{"formula": "Ga3Pt2Y", "sg": "P6/mmm, #191", "xc": "r2SCAN", "states at the Fermi level [per eV per atom]": 0.33}